{"formula": "FeMo2Nb3", "sg": "Cmmm", "xc": "r2SCAN + spin-orbit coupling", "orbital moments (spins along c, Fe) [μB]": 0.056, "orbital moments (spins along b, Fe) [μB]": 0.055}
{"formula": "Ru4FeTi3", "sg": "P4/mmm", "xc": "r2SCAN", "mean Bader basin volume (Ti) [Å³]": 9.0, "mean Bader basin volume (Fe) [Å³]": 10.8, "mean Bader basin volume (Ru) [Å³]": 18.8}
{"formula": "NaCaSiO4H", "sg": "P2_1", "case": "calcium vacancy defect", "xc": "r2SCAN with HSE06 band edges", "unpaired electrons (charge +1)": 1, "unpaired electrons (charge 0)": 0.00, "unpaired electrons (charge -1)": 1, "unpaired electrons (charge -2)": 0.00}
{"formula": "Pd2B", "sg": "Pnnm", "case": "-1% uniaxial strain along [001]", "xc": "r2SCAN", "longest distance from Pd to its first shell of neighbours [Å]": 2.141, "mean transverse strain [%]": 0.342}